Compound; Space group; Theory; Energy above hull [meV/atom]; Density [g/cm³]
AgMnF6; P-1; r2SCAN+U; 0.0; 4.53